Simulation summary

LDA gives In2SeSH2 [Pm] ((2+2) SL) (remark: doubtful: it relaxed to a cell whose proportions differ from the given one's by over 8%) an orientationally averaged effective hole mass (harmonic average) of 0.994 mₑ. r2SCAN gives Pt12CrTi3 [P4/mmm] a J_s of 0.17 T and a Fermi-level spin polarization of 29 %. MACE-MPA-0 (machine-learned potential) gives Si substituting for Au in beta-Ti3Au [Pm-3n] (1 in 8) a substitution energy E_sub of -0.66 eV. r2SCAN gives TiAg2SrF8 [P2/m] an elastic stiffness constant C11 of 59.0 GPa, an elastic stiffness constant C12 of 39.4 GPa, an elastic stiffness constant C13 of 23.3 GPa, an elastic stiffness constant C22 of 108 GPa, an elastic stiffness constant C23 of 39.5 GPa and an elastic stiffness constant C33 of 70.4 GPa. r2SCAN+rVV10 predicts that the (0001) surface of Tl2O [R-3m] has a surface energy σ of 0.19 J m-2. LDA gives phosphorus replacing arsenic in Pd3As [P1] (1-in-8 replacement) (remark: doubtful: it includes the strain energy of another functional's geometry) a substitution energy E_sub of -0.66 eV. r2SCAN + spin-orbit coupling gives electrons in TbCoSi3 [I4mm] (remark: The undoped crystal's own electrons and holes change the coefficient by 10 μV/K or more up to 10²¹ per cm³ at 300 K, up to 10²¹ at 600 K and up to 10²¹ at 900 K, and the second set's often at heavier doping and lower temperature too. Those values, of which some even have their sign reversed, hang on the overlap, and on giving electrons and holes the same relaxation time) a 600 K Seebeck coefficient when doped to 1e+18 carriers per cubic centimeter of 0 μV K⁻¹, a 600 K Seebeck coefficient when doped to 1e+19 carriers per cubic centimeter of 0 μV K⁻¹, a 600 K Seebeck coefficient when doped to 1e+20 carriers per cubic centimeter of 0 μV K⁻¹ and a 600 K Seebeck coefficient when doped to 1e+21 carriers per cubic centimeter of -2 μV K⁻¹. r2SCAN gives CeHTe [P-6m2] a m_h* (ab plane) of 32 mₑ and a hole effective mass along [001] of 8.2 mₑ. r2SCAN + spin-orbit coupling predicts that electrons in ThAl4C4 [I4/m] (remark: The undoped crystal's own electrons and holes change the coefficient by 10 μV/K or more up to 10¹⁹ per cm³ at 300 K, up to 10²⁰ at 600 K and up to 10²⁰ at 900 K, and the second set's often at heavier doping and lower temperature too. Those values hang on the gap, and on giving electrons and holes the same relaxation time. r2SCAN usually makes a gap too narrow. HSE06 gives these bands a gap of 0.35 eV) has a (PF/τ)_max (300 K) of 12 ×10¹⁰ W/(m K² s), a (PF/τ)_max (600 K) of 23 ×10¹⁰ W/(m K² s) and a (PF/τ)_max (900 K) of 31 ×10¹⁰ W/(m K² s). r2SCAN+rVV10 with HSE06 band edges predicts that indium replacing cadmium in stannite-type CdCu2GeTe4 (under the most favorable growth conditions for the defect) has a defect formation energy with E_F halfway between the VBM and CBM of 0.29 eV. r2SCAN gives CsGa3Se2O6F6 [P63mc] (at a temperature of 300 K) an a-axis κ_ph within one 100 nm crystallite of 2.3 W/(m K), a lattice contribution to the thermal conductivity along b within one grain of size 100 nm of 2.3 W/(m K) and a lattice thermal conductivity along the c axis within a single 100 nm grain of 0.83 W/(m K). r2SCAN predicts that Ga2TaHf3 [Fmm2] (remark: metallic, and in good metals electrons carry most of the heat) has a B/G ratio of 1.61, a longitudinal wave velocity of 4.55 km/s, a transverse wave speed c_T of 2.65 km/s, a Debye velocity of 2.94 km/s, a Debye temperature (Θ_D) of 330 K and a minimum lattice thermal conductivity of 0.78 W/(m K). PBEsol predicts that La2CdBaO5 [Immm] (constrained to the BaMgLa2O5 lattice) has a calculated band-gap energy of 1.21 eV. DD-RSH-CAM predicts that a hydrogen interstitial defect in BeZnSe2 [I-42d] has a (+/-) transition level above the valence band of 2.01 eV and a (+/-) transition level below the conduction band of 2.04 eV. r2SCAN predicts that Ir2VNbGe2 [Pm] has a bandgap pressure coefficient α_P of -3.8 meV/GPa, a calculated band-gap deformation potential dE_g/d ln V of 0.77 eV, a calculated volume deformation potential of the minimum direct band gap of 0.67 eV and a K of 204 GPa. PBEsol gives SnCaCs2O4 [P1] a formation enthalpy of -1.91 eV atom⁻¹. r2SCAN+rVV10 predicts that MgGa2Te4 [I-42m] (at 300 K) has a cubic-to-harmonic force ratio in percent at classical thermal displacements of 20, a 100 × τ_4ph⁻¹/τ_total⁻¹ for heat-carrying modes of 10 and a percentage of lattice thermal conductivity from wave-like tunnelling of 1. r2SCAN predicts that Ga2Ca5N4 [Cmce] (at a temperature of 300 K) (remark: metallic, and in good metals electrons carry most of the heat; the lattice part leaves out scattering by electrons, so may be too high) has a phonon thermal conductivity of 4.9 W/(m K), a lattice thermal conductivity κ_pure of isotopically pure material of 5.0 W/(m K), a κ_L at 100 nm grain size of 3.1 W/(m K), a thermal diffusivity of the lattice of 2.4 mm²/s, a heat capacity at constant volume (C_v) of 2.02 MJ/(m³ K) and a mode-heat-capacity-weighted average anharmonic linewidth as a percentage of frequency of 1.7. r2SCAN+rVV10 gives C36H30N4 [P-1] a convex hull distance ΔE_hull of 197 meV/atom, a crystal binding energy relative to isolated atoms of 5.21 eV atom⁻¹ and a mass density of 1.30 g/cm3. r2SCAN + spin-orbit coupling predicts that mobile electrons in Al2ZnTe3Se [P1] has a (S²σ/τ)_max at T = 300 K subject to abs(S) ≥ 100 μV/K of 3.5 ×10¹⁰ W/(m K² s) and a (S²σ/τ)_max at T = 600 K subject to abs(S) ≥ 100 μV/K of 23 ×10¹⁰ W/(m K² s). r2SCAN+rVV10 predicts that C6H14F4HfN2O2 [C2/c] has a Hf quadrupolar coupling constant C_Q (absolute value) of 1309 MHz, a Hf NQR frequency ν_NQR (highest line) of 281 MHz, an electric field gradient (EFG) V_zz at oxygen nuclei of -12.1 ×10²¹ V/m², a (V_xx − V_yy)/V_zz at the O site of 0.93, an O quadrupolar coupling constant C_Q (absolute value) of 7.52 MHz and an O NQR frequency ν_NQR (highest line) of 2.01 MHz. r2SCAN+rVV10 predicts that β-ZrI2 has an average net Bader charge per Zr atom of 1.26 e and an average net Bader charge per I atom of -0.63 e. HSE06 predicts that YbNaSe2 [P63/mmc] has a highest Yb on-site moment magnitude within atom-centered spheres of 0.96 μB. r2SCAN+rVV10 predicts that GeSb4S7 [P-3m1] has an elastic shear modulus of 24.4 GPa, a modulus of elasticity of 60.6 GPa, a transverse contraction ratio of 0.24, a mass density of 4.61 g/cm3, a K of 34.3 GPa and a universal anisotropy index A^U of 1.5.